| Crystal | Space group | Method | Density [g/cm³] | Energy above competing phases [meV/atom] | Cohesive energy [eV/atom] |
|---|---|---|---|---|---|
| KCd$_{4}$P$_{3}$ | #123 | PBE | 4.72 | 45 | 1.96 |